Calculated properties

tetragonal Ni6InTe2 (nickel indium telluride) (No. 107)
functional: r2SCAN
DOS(EF) (with SOC): 0.53 per eV per atom

rhombohedral Ti6CBi (No. 166)
functional: r2SCAN
DOS(EF) (with SOC): 0.46 per eV per atom

Ba3In2Sn4 (C2/m)
functional: r2SCAN
DOS(EF) (with SOC): 0.13 per eV per atom

orthorhombic Y7Ni2Te2 (yttrium nickel telluride) (No. 44)
functional: r2SCAN
DOS(EF) (with SOC): 0.67 per eV per atom

rhombohedral Ti2MnPdSb2 (titanium manganese palladium antimonide) (No. 160)
functional: r2SCAN
DOS(EF) (with SOC): 0.36 per eV per atom

Th2ScNi2 (P4/mbm)
functional: r2SCAN
DOS(EF) (with SOC): 0.84 per eV per atom

FrPu2F8 (C2/m)
functional: r2SCAN
DOS(EF) (with SOC): 0.80 per eV per atom

trigonal CdAm6Si2S14 (No. 143)
functional: r2SCAN
DOS(EF) (with SOC): 0.75 per eV per atom

tetragonal Rb2TlCdF6 (rubidium thallium cadmium fluoride) (No. 87)
functional: r2SCAN
DOS(EF) (with SOC): 0.25 per eV per atom

monoclinic Fr6At2Br3 (No. 12)
functional: r²SCAN+rVV10
DOS(EF) (with SOC): 0.19 per eV per atom

tetragonal Ta-Nb-Rh compound Ta4Nb5Rh (No. 123)
functional: r2SCAN
DOS(EF) (with SOC): 1.11 per eV per atom
cohesive energy Ec including the spin-orbit interaction: 6.81 eV atom⁻¹

Mn2NiPt9 (P4/mmm)
functional: r2SCAN
DOS(EF) (with SOC): 0.93 per eV per atom
cohesive energy Ec including the spin-orbit interaction: 5.13 eV atom⁻¹

rhombohedral Tl2PaOs3O12 (thallium protactinium osmium oxide) (No. 166)
functional: r2SCAN
DOS(EF) (with SOC): 0.41 per eV per atom

K2TlCuCl5 (P4/mmm)
functional: r²SCAN+rVV10
DOS(EF) (with SOC): 0.23 per eV per atom

hexagonal Rb3AuPo (No. 176)
functional: r²SCAN+rVV10
DOS(EF) (with SOC): 0.20 per eV per atom

La2Pd4BiSb3 (P-4m2)
functional: r2SCAN
DOS(EF) (with SOC): 0.44 per eV per atom